Calculated properties

Q: What does PET-OMat-S (machine-learned potential) give for LaTiFe4Si4 [C2/m]?
A: The cell volume is 291.5 Å³, the number of atoms in the cell is 20 and the volume per atom is 14.58 Å³.

Q: What does r2SCANh give for BaCu4Se3 [Cmcm]?
A: The cell volume is 642.2 Å³, the number of atoms in the cell is 32 and the volume per atom is 20.07 Å³.

Task: estimate the PBEsol result for LiNbO3-type TiFeO3.
Answer: cell volume (hexagonal axes, Z = 6) 303.2 Å³

Q: What does GFN1-xTB (tight binding) give for SiC [P63/mmc]?
A: The cell volume (Z = 2) is 69.50 Å³.

Task: estimate the r2SCAN result for CdHf3N4 [Pm-3m].
Answer: cell volume 95.08 Å³, number of formula units Z 1 and volume per atom 11.89 Å³

Task: estimate the LDA result for orthorhombic Na2CrO4 (remark: doubtful).
Answer: cell volume 359.1 Å³ and number of atoms in the cell 28

Q: What does PET-MAD-S 1.6 (machine-learned potential) give for rhombohedral AgBiSe2 [R-3m]?
A: The cell volume (hexagonal axes, Z = 3) is 298.9 Å³.

Q: What does r2SCAN give for IrAs2 [Pa-3]?
A: The cell volume (12 atoms) is 212.4 Å³.

Q: What does r2SCAN give for Sc2AgZn [Fm-3m]?
A: The cell volume is 308.5 Å³ and the number of formula units Z is 4.

Q: What does r2SCAN+rVV10 give for rhombohedral AgSbTe2?
A: The cell volume (hexagonal axes) is 334.7 Å³ and the number of formula units Z is 3.

Task: estimate the r2SCAN+rVV10 result for Zn2Mn3CrO8 [C2/m].
Answer: cell volume (28 atoms) 292.6 Å³

Q: What does r2SCAN give for CaPdF5 [Immm]?
A: The cell volume (Z = 2) is 218.3 Å³.

Q: What does PET-MAD-S 1.6+D3(BJ) (machine-learned potential) give for AlBNAs [P-6m2]?
A: The cell volume (Z = 1) is 62.88 Å³.

Q: What does EAM (force field) give for B20 PtAl [P213]?
A: The cell volume is 122.4 Å³ and the number of formula units Z is 4.

Task: estimate the SevenNet-l3i5 (machine-learned potential) result for Mg3Cd3S5Se [P3m1].
Answer: cell volume 303.5 Å³ and number of atoms in the cell 12

Task: estimate the r2SCAN result for ZnLa2N2 [I4/mmm].
Answer: cell volume (Z = 2) 180.8 Å³